[r2SCAN] orthorhombic TbCrB4 (Pbam) (remark: 4f levels left out): theoretical VBM–CBM gap = 0.00 eV
[LDA] monoclinic Al3B2P4As (Cm), (0 1 0) surface, 5.3 Å slab: theoretical VBM–CBM gap = 0.00 eV
[HSE06] trigonal MgIn6Sn2 (P-3m1): theoretical VBM–CBM gap = 0.00 eV
[HSE06] Cu1.5Ag0.5CdGeS4 (Pmn21), random substitutional alloy: theoretical VBM–CBM gap = 1.62 eV
[LDA] Sr2Pt3Ag4 (Fmmm): theoretical VBM–CBM gap = 0.00 eV
[HSE12] tetragonal SrPb2SnTe4 (P4/mmm), +2.25% [110]/[001] shear strain: theoretical VBM–CBM gap = 1.07 eV
[r2SCAN] NbVMn6 (Pm-3), no spin: theoretical VBM–CBM gap = 0.00 eV